Task: estimate the r2SCAN result for ScCu6Zn6 (Immm).
Answer: Im ε_inter at ħω = 3 eV 10 and Im ε_inter at ħω = 5 eV 5.7

Task: estimate the r2SCAN result for hexagonal Y2AgAuO4 (P-6m2) (calculated at 600 K).
Answer: percentage ratio of third-order to harmonic forces under classical thermal sampling 27, percentage of the inverse lifetime of heat-carrying phonons due to four-phonon collisions 23 and percentage contribution of tunneling to thermal conductivity 5

Task: estimate the r²SCAN+rVV10 result for monoclinic C10H14N2NiO6 (P21).
Answer: bulk modulus 22 GPa

Task: estimate the PBEsol+DMFT at 600 K result for monoclinic Ba3Mn2RuO9 (C2/m) (double counting: following, bands: pbesol, kelvin: 600).
Answer: magnetic-ion contribution to the states at the poorer edge of the DMFT gap (0 if there is no gap or a wide band sets it) 0.00 %

Task: estimate the r2SCAN result for monoclinic WFe2Ni6 (C2/m).
Answer: density of states at the Fermi energy 0.90 per eV per atom

Q: What does r²SCAN+rVV10 give for triclinic C6H16Br4CuN2 (P-1)?
A: The formation energy is -0.3 eV per atom.

Q: What does PBEsol give for tetragonal Cs2CaCl4 (I4/mmm) (remark: without LO-TO splitting)?
A: The highest optical phonon frequency at Γ is 283 cm⁻¹.

Task: estimate the PBEsol result for monoclinic ordered ScGa2Al0.5In0.5O6 (C2) (-1% uniaxial strain parallel to [100]) (remark: doubtful).
Answer: orientationally averaged effective hole mass (harmonic average) 2.401 m_e

Task: estimate the r²SCAN with HSE06 band edges result for the vanadium self-interstitial in zircon lutetium vanadate (at the allowed chemical potentials that minimize its formation energy).
Answer: defect formation energy E^f for a mid-gap Fermi level -0.34 eV

Task: estimate the r²SCAN+rVV10 result for tetragonal (NO)(BrF4) (I4cm).
Answer: shear modulus μ 8 GPa and modulus of elasticity 23 GPa

Q: What does r2SCAN give for rhombohedral La6CoZnIn2 (R-3)?
A: The 5d-projected electron count per La site in the occupied bands is 2.4, the occupied La 5d band center relative to the Fermi level is -1.36 eV, the 4f-projected electron count per La site in the occupied bands is 0.1, the occupied La 4f band center relative to the Fermi level is -0.95 eV, the 3d-projected electron count per Co site in the occupied bands is 7.7 and the occupied Co 3d band center relative to the Fermi level is -2.24 eV.

Q: What does r2SCAN give for Ga2SeS2 (Cc)?
A: The bulk modulus is 35 GPa.